a model fitted to full electron-phonon transport (PBEsol, on bands fitted to HSE06's) predicts that CuBe₂GaS₄ (copper beryllium gallium sulfide) [I-4] (carriers: electrons) has a best power factor with electrons, as a mean over directions, by a model fitted to full matrix elements of 8.7 μW/(cm K²).